We ran HSE06 on a pair made of Cd on the Ga site and Be on the Ga site (Cd$_{Ga}$–Be$_{Ga}$) in GaN (gallium nitride) (remark: the host may rearrange around Be_Ga–Cd_Ga(+1); shallow levels aren't counted) and found that its most positive stable charge state is 1 e.

When CaLaFeCrO$_6$ [Pc] is calculated with r2SCAN+U and HSE06 (remark: signs depend on the cell's orientation), the piezoelectric stress constant (e$_{31}$) is 0.16 C/m2, the piezoelectric stress constant (e$_{32}$) is 0.15 C/m2, the piezoelectric stress constant (e$_{33}$) is -0.70 C/m2 and the piezoelectric stress constant (e$_{35}$) is -0.18 C/m2.

When La$_3$Mo$_{14}$O$_{30}$ (lanthanum molybdenum oxide) [P1] is calculated with r2SCAN+U, the calculated E$_{gap}$ is 1.0 eV.

When CaAu$_2$Si (calcium gold silicide) [R$\bar{3}$m] (on the lattice of CaCu2Si) is calculated with BEEF-vdW, the D(E) averaged from about 0.2 eV below to about 0.2 eV above E$_F$ is 0.387 states/eV per atom and the mean Fermi speed is 8.215 10⁵ m/s.

When ordered Zr$_{0.75}$Ti$_{0.25}$S$_2$ [R$\bar{3}$m] is calculated with r2SCAN + spin-orbit coupling (remark: The undoped crystal's own electrons and holes change the coefficient by 10 μV/K or more up to 10¹⁸ per cm³ at 600 K and up to 10¹⁹ at 900 K, and the second set's often at heavier doping and lower temperature too. Those values hang on the gap, and on giving electrons and holes the same relaxation time. r2SCAN usually makes a gap too narrow. HSE06 gives these bands a gap of 1.28 eV), the S$_{undoped}$(600 K) is 18 uV/K and the S$_{undoped}$(900 K) is 39 uV/K.

We ran HISS on the Pd-Ni-In compound PdNiIn$_2$ [P4/mmm] and found that its calculated E$_{gap}$ is 0.0 eV.

When indium monoselenide (0001) (R3m) on arsenic telluride (100) (C2/m) is calculated with r2SCAN+rVV10 with HSE06 band edges, the barrier height for holes going from InSe to As$_2$Te$_3$ is -0.71 eV and the barrier height for electrons going from As$_2$Te$_3$ to InSe is -0.25 eV.

When La$_2$Pt$_6$Si (lanthanum platinum silicide) [C2/m] is calculated with r²SCAN, the absorptive part of the interband relative permittivity at 0.5 eV is 34, the absorptive part of the interband relative permittivity at 0.75 eV is 24, the absorptive part of the interband relative permittivity at 1 eV is 27, the absorptive part of the interband relative permittivity at 1.25 eV is 31, the absorptive part of the interband relative permittivity at 1.5 eV is 33 and the absorptive part of the interband relative permittivity at 2 eV is 24.